formula  space group  method  result
ordered PbSe0.5Te0.5  R-3m  N12  unit cell volume (hexagonal axes, 24 atoms) 755.0 Å³
F7 K2 Rb1 V1  P4/mbm  PBE+U  unit cell volume (Z = 2) 382.4 Å³